DFT results

Rb₂LiVS₄ [Fddd] | r2SCAN+rVV10 | ΔE(VB1–VB2): 0.00 eV
CsMgAlF₆ [Imma] | r2SCAN shifted to the HSE06 gap | static index of refraction (electronic only): 1.43 | optical permittivity ε_opt: 2.04 | n at 589 nm: 1.43 | double refraction at long wavelengths: 0.003 | double refraction for 589 nm light: 0.003 | Abbe no.: 110
Ti₅InSb₂ [I4/mcm] | r2SCAN meta-GGA | NN In–In separation: 2.69 Å | NN Ti–Ti separation: 2.69 Å | minimum Ti–Sb interatomic distance: 2.78 Å
RuMo₂Te₄ [P1] | r2SCAN+rVV10 | 11 component of the elastic stiffness tensor in Voigt notation: 118 GPa | 12 component of the elastic stiffness tensor in Voigt notation: 11.6 GPa | 13 component of the elastic stiffness tensor in Voigt notation: 9.7 GPa | 22 component of the elastic stiffness tensor in Voigt notation: 116 GPa | 23 component of the elastic stiffness tensor in Voigt notation: 9.6 GPa | 33 component of the elastic stiffness tensor in Voigt notation: 117 GPa
Sr₃CrSb₂O₉ [P3̄m1] | r2SCAN+U | 11 component of the elastic stiffness tensor in Voigt notation: 283 GPa | 12 component of the elastic stiffness tensor in Voigt notation: 94.0 GPa | 13 component of the elastic stiffness tensor in Voigt notation: 102 GPa | 33 component of the elastic stiffness tensor in Voigt notation: 277 GPa | 44 component of the elastic stiffness tensor in Voigt notation: 101 GPa | 14 component of the elastic stiffness tensor in Voigt notation: -8.9 GPa
Y₅NiS₄ [C2/m] | r2SCAN meta-GGA | free-carrier plasma frequency: 2.52 eV | rms electron group velocity at E_F: 3.18 ×10⁵ m/s | product of resistivity and mean free path: 28.2 ×10⁻¹⁶ Ω m² | minimum plasma frequency: 1.77 eV | max. plasma freq.: 2.85 eV | product of bulk resistivity and mean free path (ρ_0λ) along the optimal axis: 22.2 ×10⁻¹⁶ Ω m²
ordered Hf₀.₅Zr₀.₅O₂ [Pc], vacancy-Ta pair (V(O)–Ta(Hf)), an ordered alloy | r2SCAN meta-GGA | (3+/1+) level relative to the valence band maximum: 2.76 eV | (1+/0) level relative to the valence band maximum: 3.74 eV | (0/1-) level relative to the valence band maximum: 4.05 eV | (1-/2-) level relative to the valence band maximum: 4.05 eV | (2-/3-) level relative to the valence band maximum: 4.22 eV
MnCoPdAl [F4̄3m] | r2SCAN meta-GGA | μ_Mn: 3.63 μ_B | μ_Co: 1.44 μ_B | μ_Pd: 0.25 μ_B | μ_Al: -0.09 μ_B